Computed values

Formula	Symmetry	System	Theory	Remark	Result	experiment
Fe$_{7}$Ti$_{3}$O$_{15}$	P$\bar{1}$, triclinic	-	r2SCAN+U	-	shear modulus μ 73 GPa; elastic modulus (E) 195 GPa	-
Fr$_{4}$I$_{3}$Cl	Cmmm, orthorhombic	-	r2SCAN+rVV10 shifted to the HSE06 gap	-	refractive index n along [100] at λ = 589 nm 1.74; n$_{b}$(589 nm) 1.74; c-axis refractive index at 589 nm 1.73	-
Ba$_{2}$P$_{2}$S$_{6}$	P2$_{1}$/c, monoclinic	-	r2SCAN+rVV10	-	linear pressure coefficient of E$_{g}$ 47.2 meV/GPa; calculated volumetric deformation potential of the energy gap -1.25 eV; calculated V(∂E$_{g}$^dir/∂V) -1.25 eV; B 26.5 GPa	-
Ni$_{2}$Mn$_{3}$V(PO$_{4}$)$_{6}$	P1, triclinic	-	r2SCAN+U	-	energy above hull (E$_{hull}$) 54 meV/atom; D$_{calc}$ 3.56 g/cm^3	-
ZnSe(100)/cubic C(100) interface	-	-	r2SCAN+rVV10	-	smallest cross-interface atomic separation 1.91 angstrom	-
SiP$_{2}$O$_{7}$	P6$_{3}$/m, hexagonal	self-trapped hole (STH)	r²SCAN	-	polaron binding energy 0.84 eV; level energy relative to the VBM (E − E$_{VBM}$) 2.49 eV; lattice distortion energy 1.65 eV; barrier height for site-to-site hopping 0.13 eV	-
LaPdMnGe$_{2}$	I$\bar{4}$m2, tetragonal	P = 5 GPa	r²SCAN	-	volume 18.7 Å³/atom	-
YBO$_{2}$Se	Cmc2$_{1}$, orthorhombic	-	r²SCAN	-	F$_{vib}$(50 K) 85 meV/atom; F$_{vib}$(100 K) 82 meV/atom; F$_{vib}$(200 K) 69 meV/atom; F$_{vib}$(298 K) 49 meV/atom; F$_{vib}$(600 K) -45 meV/atom; F$_{vib}$(1000 K) -222 meV/atom	-
Mo$_{3}$Co$_{4}$Ni$_{5}$	P4/mmm, tetragonal	-	WC	-	N(E) within ~0.4 eV of E$_{F}$ 1.303 states/eV per atom	-
C$_{12}$H$_{12}$CoN$_{10}$O$_{10}$S$_{2}$	P$\bar{1}$, triclinic	-	HSE06	-	calculated band-gap energy 4.24 eV	-
Pb$_{3}$Be$_{2}$S$_{5}$	C2/m, monoclinic	-	HSE06	-	volume 22.6 Å³/atom	-
scheelite SrWO4	I41/a	La on Sr's site	r2SCAN with HSE06 band edges	further charges may be stable	charge-state transition level (1+/0) referenced to the VBM 4.65 eV; charge-state transition level (1+/0) under the CBM 1.39 eV	-
D1a WNi$_{4}$	-	-	PBEsol	-	N(E) within ~0.2 eV of E$_{F}$ 0.922 states/eV per atom	-
Ti$_{2}$TcIr (311) surface	Fm$\bar{3}$m, cubic	-	r2SCAN+rVV10	-	surface formation energy 3.60 J m-2	-
SnB4O7	Pmn21	-	r²SCAN	-	energy above hull (E$_{hull}$) 0.0 meV/atom; cohesive energy 6.36 eV per atom; D$_{calc}$ 4.44 g/cm^3; energy of formation including the spin-orbit interaction -2.364 eV per atom	density 4.44 g/cm³ (β, calculated from X-ray cell)
Fm-3m Li2O(111) on I4/mmm Bi2O2Se(101), fit 2	-	-	r2SCAN+rVV10 with HSE06 band edges	-	valence band offset of Li$_{2}$O with respect to Bi$_{2}$O$_{2}$Se -1.48 eV; conduction band offset of Li$_{2}$O with respect to Bi$_{2}$O$_{2}$Se 4.23 eV	-
cubic NbN (331) surface	-	terminated by half a layer of Nb, with N beneath	r²SCAN	-	direction-averaged surface stress (tensile positive) 0.6 N/m	-
AgFeV$_{2}$O$_{7}$	P$\bar{1}$, triclinic	-	Meep, on r2SCAN+U with the gap of HSE06	-	wire-grid extinction ratio (ER) at λ = 193 nm 36.2 dB; transmittance of the wire-grid polariser at a wavelength of 193 nm 28 %	-
InGaPSb	R3m, rhombohedral	lattice parameters set to InGaAsSb values	r²SCAN	-	lowest Γ-point phonon frequency excluding acoustic modes (imaginary reported as negative) 34.65 cm-1	-
La5V14Al12	P-4m2	-	r²SCAN	-	formation energy from the elements -0.18 eV per atom	-
Nb$_{3}$Mo$_{3}$CN$_{5}$	P3m1, trigonal	$\mathrm{P_{C}}$ defect, 1 of 4 replaced	r²SCAN	-	substitution energy 2.34 eV	-
Rb2LiAmBr6	Fm-3m	-	HSE06	-	calculated band-gap energy 2.44 eV	-
Nb$_{12}$Sn$_{3}$As	Pmmm, orthorhombic	-	r²SCAN	-	mean interband ε″ (800–2500 nm) 46	-
CaCu5-type LaNi5	P6/mmm	double counting: fixed, bands: r2scan, kelvin: 600	r2SCAN+DMFT at 600 K with a fixed double counting	-	percentage of magnetic-ion-derived states at the poorer edge of the DMFT gap E$_{g}$, reported as 0 if E$_{g}$ is zero or set by a wide band 0.00 %	-